Calculated properties

According to r2SCAN meta-GGA, the Y₀.₉Al₀.₁O₁.₅/gallium nitride insulator-semiconductor interface (remark: a learned potential made the glass) has a ρ (insulator) of 4.790 g/cm³ and a high-frequency dielectric constant of the insulator of 3.676.
At the r2SCAN meta-GGA level, the Ta₀.₇Ti₀.₃O₂.₃₅/gallium nitride insulator-semiconductor interface (remark: a learned potential made the glass) shows a ρ (insulator) of 5.950 g/cm³ and a high-frequency dielectric constant of the insulator of 4.179.
According to r2SCAN meta-GGA, the holmium oxide/germanium insulator-semiconductor interface (remark: a learned potential made the glass; this method failed its lab check) has a ρ (insulator) of 8.359 g/cm³ and a high-frequency dielectric constant of the insulator of 3.783.
According to r2SCAN meta-GGA, the Ta₀.₈Y₀.₂O₂.₃/silicon insulator-semiconductor interface (remark: a learned potential made the glass; this method failed its lab check) has a ρ (insulator) of 7.007 g/cm³ and a high-frequency dielectric constant of the insulator of 3.989.
At the r2SCAN meta-GGA level, the Mg₂Y₂O₅/4H-SiC insulator-semiconductor interface (remark: a learned potential made the glass) shows a ρ (insulator) of 4.183 g/cm³ and a high-frequency dielectric constant of the insulator of 3.437.
According to r2SCAN meta-GGA, amorphous Al0.5Dy0.5O1.09N0.27 on 4H-SiC (remark: a learned potential made the glass) has a ρ (insulator) of 5.978 g/cm³ and a high-frequency dielectric constant of the insulator of 3.638.
According to r2SCAN meta-GGA, the Si₀.₇Y₀.₃O₁.₁₃N₀.₄₈/gallium nitride insulator-semiconductor interface (remark: a learned potential made the glass) has a ρ (insulator) of 3.370 g/cm³ and a high-frequency dielectric constant of the insulator of 3.157.
According to r2SCAN meta-GGA, amorphous Hf0.8Ti0.2O1.71N0.19 on GaN (remark: a learned potential made the glass) has a ρ (insulator) of 8.033 g/cm³ and a high-frequency dielectric constant of the insulator of 4.603.
According to r2SCAN meta-GGA, the SnₓHf₁₋ₓO₂ (x = 0.8)/gallium nitride insulator-semiconductor interface (remark: a learned potential made the glass) has a ρ (insulator) of 6.686 g/cm³ and a high-frequency dielectric constant of the insulator of 3.989.
According to r2SCAN meta-GGA, the La₀.₅Ti₀.₅O₁.₅N₀.₁₇/4H-SiC insulator-semiconductor interface (remark: a learned potential made the glass) has a ρ (insulator) of 5.03 g/cm³ and a high-frequency dielectric constant of the insulator of 4.57.